Simulation summary

formula & symmetry & theory & result \\
\hline
orthorhombic CsSnIBr₂ & Pmc2₁ & r2SCAN+rVV10 & cell volume 402.4 Å³; number of formula units Z 2 \\
tetragonal ordered Sn₀.₁Si₀.₉ & I4̄ & WC & cell volume 429.8 Å³; number of atoms in the cell 20 \\
chalcostibite CuSbS₂ & - & PBEsol & cell volume (Z = 4) 320.0 Å³ \\
monoclinic BaCuFeS₃ & C2/m & r2SCAN & cell volume 531.8 Å³; number of formula units Z 4; volume per atom 22.16 Å³ \\
monoclinic K₂Cu₂Zr₃Se₈ & C2/m & PBE & cell volume (30 atoms) 785.1 Å³ \\
trigonal CrUMoO₆ & P3̄1c & r2SCAN+U & cell volume 215.8 Å³; number of atoms in the cell 18 \\
HfPtS3Se & Pm & r2SCAN+D3(BJ) & cell volume 128.0 Å³; number of atoms in the cell 6 \\
orthorhombic Pt₃Zn₂Ga & Pmmm & optB86b-vdW & cell volume 173.8 Å³; number of atoms in the cell 12 \\
CaB6 & Pm-3m & r2SCAN & cell volume 70.70 Å³; number of atoms in the cell 7 \\
Ba3Ga2Se6 & C2/c & r2SCAN+rVV10 & cell volume (Z = 4) 1320 Å³ \\
TiWN & P4/nmm & HSE06 & cell volume 70.73 Å³; number of atoms in the cell 6; volume per atom 11.79 Å³ \\
TaNb & R-3m & r2SCAN+SOC & cell volume (hexagonal axes) 333.1 Å³; number of formula units Z 9 \\
rhombohedral LuFe₂O₄ & R3̄m & rev-vdW-DF2 & cell volume (hexagonal axes, Z = 3) 257.1 Å³ \\
Na3LiWO5 & P-1 & HSE06 & cell volume (Z = 2) 230.5 Å³ \\
tetragonal Co₂IrNi₃Ga₂ & P4̄m2 & PBEsol & cell volume (8 atoms) 92.83 Å³; volume per atom 11.60 Å³ \\
wurtzite ZnO & P63mc & PBE & cell volume (Z = 2) 49.19 Å³ \\
Ta4AuC2S & P-6m2 & r2SCAN & cell volume (8 atoms) 113.3 Å³ \\
Tc2OsZn & Fm-3m & r2SCAN & cell volume (16 atoms) 225.4 Å³ \\
triclinic Sb₃Te₇ & P1 & r2SCAN+rVV10 & cell volume (60 atoms) 2146 Å³; volume per atom 35.77 Å³ \\
rutile-type MgH₂ & - & SevenNet-l3i5 (machine-learned potential) & cell volume (6 atoms) 61.27 Å³ \\
La4PdGa12 & Im-3m & r2SCAN & cell volume (34 atoms) 704.5 Å³; volume per atom 20.72 Å³ \\
tetragonal Au₃Cu & I4/mmm & vdW-DF & cell volume (Z = 2) 143.0 Å³ \\
trigonal CuScS₂ & P3m1 & HSE06 & cell volume 73.64 Å³; number of atoms in the cell 4 \\
monoclinic CaCu₂SiSe₃Te & Cm & PET-OMat-S (machine-learned potential) & cell volume (Z = 2) 395.1 Å³ \\